DFT results

Sc3Pt7Si4 (C2/m), interstitial fluorine atom (F_i) by r2SCAN meta-GGA -> binding energy of one added F atom 2.09 eV, volume that one added F atom takes up 7.3 Å³, change of the cell's net moment with one F atom added 0.00 μB